First-principles data

At the r²SCAN+rVV10 level, C4H6O6Zn (space group #14) shows a calculated least direct gap of 3.23 eV.